{"formula": "C5H3ClCuN2O2", "sg": "Pbcm", "xc": "r2SCAN+rVV10", "exfoliation energy [meV/Å²]": 27.6, "E_exfoliation [meV per atom]": 49, "monolayer ionization potential [eV]": 4.27, "single-layer electron affinity [eV]": 3.70}
{"formula": "WMoPt2", "sg": "P4/mmm", "xc": "r2SCAN", "compression modulus [GPa]": 305}
{"formula": "Ca2Sb2S5", "sg": "P21/c", "case": "S vacancy (V_S), reduced coordinates (0.5, 0.01, 0.65), position 4e", "xc": "r2SCAN+rVV10 with HSE06 band edges", "remark": "further charges may be stable", "zero-phonon line (ZPL) for electron capture at q = +2 [eV]": 1.08, "reorganisation energy λ for electron capture by a centre of charge +2 [eV]": 0.78, "average phonon energy ⟨ħω⟩ for electron trapping at a defect of charge +2 [meV]": 17, "HR factor S, lower limit (e⁻ capture, charge state +2)": 45.9, "classical barrier for electron capture by multiphonon emission at a center of charge +2 [eV]": 0.03}
{"formula": "rock-salt SnSb", "sg": "Fm-3m", "xc": "r2SCAN+rVV10", "electron occupation of the 5p subshell per antimony atom": 3.3, "occupied Sb 5p band centre relative to E_F [eV]": -2.91}
{"formula": "perovskite YTiO3", "case": "at T = 600 K", "xc": "r2SCAN+U", "median mean free path (MFP) of heat-conducting phonons [nm]": 12, "median heat-carrier speed [km s⁻¹]": 3.4, "median τ_ph (heat carriers) [ps]": 3.4}
{"formula": "LaNiAgSi2", "sg": "P4/nmm", "xc": "PET-OMat-S (machine-learned potential)", "formation energy [eV per atom]": -0.65}
{"formula": "SrCaZnGa", "sg": "Amm2", "xc": "r2SCAN", "spectral position of the reflectivity minimum [nm]": 520, "R at the reflectance dip [%]": 48}
{"formula": "Li2Pd3P", "sg": "R-3m", "xc": "r2SCAN", "resistivity–mean free path product along the worst axis [×10⁻¹⁶ Ω m²]": 17.3}